Simulation summary

At the DFT (PBE) level, orthorhombic TiIrSi2 (No. 31) shows a unit-cell volume (Z = 2) of 121.4 Å³ and a volume per atom of 15.18 Å³.
At the DFT (PBEsol) level, anti-Ruddlesden–Popper Ca4As2O shows a unit-cell volume of 310.6 Å³, a number of formula units Z of 2 and a volume per atom of 22.18 Å³.
According to r2SCAN+rVV10, monoclinic VIn2AsSe6 (No. 7) has a unit-cell volume (20 atoms) of 505.8 Å³ and a volume per atom of 25.29 Å³.
At the MACE-MPA-0 (machine-learned potential) level, orthorhombic Bi4Y5Sb (No. 71) shows a unit-cell volume (Z = 2) of 632.0 Å³ and a volume per atom of 31.60 Å³.
According to r2SCAN meta-GGA, orthorhombic ThScB2N2 (No. 38) has a unit-cell volume of 143.9 Å³ and a number of atoms in the cell of 12.
At the r2SCAN meta-GGA level, rhombohedral InCdSbS (No. 160) shows a unit-cell volume (hexagonal axes, 12 atoms) of 365.5 Å³.
At the r2SCAN+rVV10 level, cubic Ca4LiB3N6 (No. 229) shows a unit-cell volume of 352.2 Å³, a number of formula units Z of 2 and a volume per atom of 12.58 Å³.
According to DFT (PBEsol), orthorhombic HfY2O5 (No. 63) has a unit-cell volume of 488.9 Å³, a number of formula units Z of 4 and a volume per atom of 15.28 Å³.
According to SevenNet-0 (machine-learned potential), tetragonal PdRuGe (No. 129) has a unit-cell volume of 91.59 Å³, a number of atoms in the cell of 6 and a volume per atom of 15.27 Å³.
At the r2SCAN meta-GGA level, tetragonal Pt2RuSc3 (No. 123) shows a unit-cell volume (6 atoms) of 102.7 Å³ and a volume per atom of 17.12 Å³.
At the r2SCAN meta-GGA level, tetragonal Ga7Pd2Sc (No. 139) shows a unit-cell volume of 343.5 Å³, a number of formula units Z of 2 and a volume per atom of 17.18 Å³.
At the SevenNet-0 (machine-learned potential) level, monoclinic Nb2Se5 (No. 10) shows a unit-cell volume of 209.7 Å³ and a number of atoms in the cell of 7.
At the r2SCAN meta-GGA level, monoclinic Ba4SbICl4 (No. 8) shows a unit-cell volume of 779.5 Å³ and a number of atoms in the cell of 20.
According to r2SCAN meta-GGA, triclinic Sn2CoTb (No. 2) has a unit-cell volume (8 atoms) of 176.7 Å³ and a volume per atom of 22.09 Å³.
At the r2SCAN+U level, CoMnGaO4 (P4122) shows a unit-cell volume (28 atoms) of 288.1 Å³.
At the EAM (force field) level, orthorhombic Co2WTa3 (No. 42) shows a unit-cell volume (24 atoms) of 367.3 Å³.
At the r2SCAN meta-GGA level, rhombohedral ScSbIn2O6 (No. 146) shows a unit-cell volume (hexagonal axes, Z = 6) of 786.3 Å³.
According to DFT (PBEsol), Ta2VAl9 (Fmmm) has a unit-cell volume (48 atoms) of 740.4 Å³ and a volume per atom of 15.43 Å³.
At the r2SCAN meta-GGA level, LiCoPdF6 (Pnn2) shows a unit-cell volume (Z = 2) of 202.5 Å³.
At the MS0 level, cubic Cd2AgSc (No. 225) shows a unit-cell volume (Z = 4) of 312.1 Å³ and a volume per atom of 19.51 Å³.
According to HISS+SOC, La4NiPt3Bi4 (P-43m) has a unit-cell volume of 320.4 Å³, a number of atoms in the cell of 12 and a volume per atom of 26.70 Å³.
According to MACE-MPA-0 (machine-learned potential), MgHg2ZnTe4 (R3m) has a unit-cell volume (hexagonal axes) of 1661 Å³ and a number of atoms in the cell of 48.
At the r2SCAN meta-GGA level, rhombohedral Cu4CaAs2 (No. 166) shows a unit-cell volume (hexagonal axes, 21 atoms) of 332.9 Å³.
At the DFT-LDA level, tetragonal InScP2 (No. 123) shows a unit-cell volume (Z = 1) of 76.56 Å³ and a volume per atom of 19.14 Å³.